Computed values

Q: What does r²SCAN+rVV10 with HSE06 band edges give for Cr on Cu's site in příbramite (CuSbSe2) (Pnma)?
A: The unpaired electron number in the q = +1 state is 4 and the unpaired electron number in the q = 0 state is 5.

Q: What does r²SCAN+rVV10 with HSE06 band edges give for the point defect Vac_Cd in Cd3SeS2 (Fdd2) (on the 16b lattice site at 0.01, 0.08, 0.5) (remark: further charges may be stable)?
A: The unpaired electron number in the q = +2 state is 0.00, the unpaired electron number in the q = 0 state is 0.00, the unpaired electron number in the q = -1 state is 1 and the unpaired electron number in the q = -2 state is 0.00.